Calculated properties

formula & symmetry & method & remark & result \\
\hline
Rb3NbO4 & I-42m & DFT-PBEsol & - & bulk modulus B0 32 GPa \\
melt-quenched amorphous Se0.56Ge0.27Te0.17 & - & r²SCAN+rVV10 & a learned potential made the glass; this method failed its lab check; its conductivities tend to be low & Allen–Feldman thermal conductivity κAF at T = 100 K 0.122 W m⁻¹ K⁻¹; Allen–Feldman thermal conductivity κAF at T = 150 K 0.130 W m⁻¹ K⁻¹; Allen–Feldman thermal conductivity κAF at T = 200 K 0.133 W m⁻¹ K⁻¹; Allen–Feldman thermal conductivity κAF at T = 250 K 0.135 W m⁻¹ K⁻¹; Allen–Feldman thermal conductivity κAF at T = 400 K 0.137 W m⁻¹ K⁻¹; Allen–Feldman thermal conductivity κAF at T = 500 K 0.137 W m⁻¹ K⁻¹ \\
Sr5(BO3)3F & Pnma & r²SCAN with spin–orbit coupling & - & spin-orbit-induced spin splitting in the valence band 0.00 meV; valence-band spin-splitting constant 0.00 eV Å; spin splitting of the conduction band 0.00 meV; SOC-induced spin-splitting parameter α (conduction band) 0.00 eV Å \\
CrZrF6 & I4/mmm & r²SCAN+U & has imaginary modes & lowest phonon frequency ω_min (imaginary shown as negative) -24 cm^-1; highest phonon frequency ω_max 652 cm^-1; maximum ωLO(Γ) 652 cm^-1 \\